{"formula": "Zr2HfGeO8", "sg": "C2/m", "xc": "r²SCAN", "mass per unit volume [g/cm^3]": 6.554, "mean nearest-neighbor separation [Å]": 1.979, "a-axis length [Å]": 9.434, "cell parameter along the b axis [Å]": 6.328, "lattice parameter c [Å]": 4.766, "lattice angle β of the conventional cell [deg]": 90.38}
{"formula": "Hf24.8Si5.1Bi4.1O66 glass", "xc": "r2SCAN+rVV10", "remark": "a learned potential made the glass", "mass density ρm [g/cm^3]": 8.258, "Young's modulus (Y) [GPa]": 123.651, "mean coordination of the cations": 5.936, "mean bond length [Å]": 2.083, "formation energy per atom [eV/atom]": -3.354}